First-principles data

PBEsol run on RhCu2 (P-3m1) finished: M_tot = 0.00 μB per formula unit
PBEsol+SOC run on Ru2Co (P-3m1) (remark: other calculations of this phase find no net moment) finished: M_tot = 0.84 μB per formula unit
r2SCAN run on Nd2AlN3 (C2/c) (remark: 4f moments left out) finished: M_tot = 0.00 μB per formula unit
PBE run on TbAl3(BO3)4 (R32) (remark: 4f moments left out) finished: M_tot = 0.00 μB per formula unit
r2SCAN run on Rb3ScP2 (Ibam) finished: M_tot = 0.00 μB per formula unit
r2SCAN+rVV10 run on fluorite-type SrCl2 (Fm-3m) finished: M_tot = 0.00 μB per formula unit
r2SCAN+rVV10 run on MnAsSe4 (C2/m) finished: M_tot = 2.41 μB per formula unit
r2SCAN+rVV10 run on Pb2PtHfSn2O12 (P2/c) finished: M_tot = 0.00 μB per formula unit
r2SCAN run on Nb2Be17 (R-3m) finished: M_tot = 0.00 μB per formula unit
r2SCAN+rVV10 run on NaIn(SeO4)2 (C2/m) finished: M_tot = 0.00 μB per formula unit
r2SCAN run on Ba3SrSnTeS4 (P4/nmm) finished: M_tot = 0.00 μB per formula unit
PBEsol run on InP (Pa-3) finished: M_tot = 0.00 μB per formula unit